First-principles data

According to r2SCAN with HSE06 band edges, interstitial hydrogen (H_i) in BeCN2 (space group No. 119) has an emission FWHM at 300 K for electron capture in charge state 0 of 0.68 eV.